Crystal, Space group, Functional, Remark, Result
CuC12N4H8Br2, P-1, HSE06 hybrid DFT, -, maximum absolute local magnetic moment on Cu (atomic-sphere integration) 0.65 μ_B
Ti2O3F, Pmn21, HSE06 hybrid DFT, -, maximum absolute local magnetic moment on Ti (atomic-sphere integration) 0.49 μ_B
Y8Cu7MgO20, P1, HSE06 hybrid DFT, -, maximum absolute local magnetic moment on Cu (atomic-sphere integration) 0.71 μ_B; maximum absolute local magnetic moment on O (atomic-sphere integration) 0.17 μ_B
SrLaMo2O8, I-4, HSE06 hybrid DFT, -, maximum absolute local magnetic moment on Mo (atomic-sphere integration) 0.44 μ_B
Ba4Ir3O10, P21/c, HSE06 hybrid DFT, -, maximum absolute local magnetic moment on Ir (atomic-sphere integration) 0.28 μ_B
BaV(PO4)2, C2/m, HSE06 hybrid DFT, -, maximum absolute local magnetic moment on V (atomic-sphere integration) 0.79 μ_B
NaScBr3, P-1, HSE06 hybrid DFT, -, maximum absolute local magnetic moment on Sc (atomic-sphere integration) 0.61 μ_B
Nd3Os2O10, C2/m, HSE06 hybrid DFT, 4f moments left out, maximum absolute local magnetic moment on Os (atomic-sphere integration) 0.68 μ_B